GaCaSrGeN (space group P2_1/m, #11); r2SCAN+SOC (remark: The undoped crystal's own electrons and holes change the coefficient by 10 μV/K or more up to 10¹⁸ per cm³ at 300 K, up to 10¹⁹ at 600 K and up to 10²⁰ at 900 K, and the second set's often at heavier doping and lower temperature too. Those values hang on the gap, and on giving electrons and holes the same relaxation time. r2SCAN usually makes a gap too narrow. HSE06 gives these bands a gap of 0.49 eV); electrical conductivity divided by relaxation time (undoped, third-best conducting axis, 300 K) 0.018 ×10¹⁸ per Ω m s; electrical conductivity divided by relaxation time (undoped, third-best conducting axis, 600 K) 0.29 ×10¹⁸ per Ω m s; electrical conductivity divided by relaxation time (undoped, third-best conducting axis, 900 K) 0.86 ×10¹⁸ per Ω m s
AlGa2N3 (space group Imm2, #44), silicon incorporated on the aluminum sublattice, in the growth that favours it most; r2SCAN with HSE06 band edges; E_form at the VBM (q = +1) -2.45 eV; E_form at the VBM (q = 0) 1.28 eV
CuRh5 (space group P4/mmm, #123), at 4 GPa; WC; computed band gap 0.00 eV
AlZn3Hf2 (space group Pmm2, #25); r²SCAN; electric field gradient V_zz at Al 1.97 ×10²¹ V/m²; EFG asymmetry parameter η at the Al site 0.13; Al NQCC (absolute value) 6.97 MHz; position of the highest-frequency peak in the aluminum NQR spectrum 2.08 MHz
C10H6Br2N2O4 (space group P-1, #2), at 1 GPa; HSE06+D3; atomic volume 11.7 Å^3/atom
Ge2BF7 (space group Pnma, #62); r2SCAN+rVV10; atomic volume 13.4 Å^3/atom
Cs3La2CeS6 (space group C2/m); r2SCAN+rVV10; heat of formation -2.17 eV/atom
GaSCl (space group Pmn2_1, #31); HSE; computed band gap 4.40 eV
Zr2S3 (space group R-3), neutral Zr vacancy (site 1 of 3), 40-atom cell; GFN1-xTB (tight binding) (remark: doubtful: it relaxed to a cell whose proportions differ from the given one's by over 8%); electronic DOS in a window of about ±0.4 eV centered on the Fermi energy 2.528 states/eV per atom
IrRuNi2 (space group I-4m2, #119); r²SCAN; EFG asymmetry parameter η at the Ru site 0.00
Ag8In8SbTe7S7At (space group P1); HSEsol; energy relative to competing phases 58 meV atom⁻¹
AlBaSi5O2N7 (space group P1, #1); r²SCAN; NLO coefficient d_powder 1.90 pm/V; d_max for E(2ω) ∥ E(ω) 3.11 pm/V; Miller's rule coefficient Δ 0.090 pm/V